Calculated properties

NaGaTe2 (space group I4/mcm) | HSE06 | net moment per formula unit 0.00 μB
PtSn3O5 (space group P-3m1) | r2SCAN+rVV10 | magnetic moment 0.00 μB/formula unit
LiBe3NOF8 (space group R3) | r2SCAN+D3 | magnetic moment per formula unit 0.00 μB
BaSr2NiO4 (space group C2/c) | RS-DDH (remark: another spin order may be lower) | net moment per formula unit 2.0 μB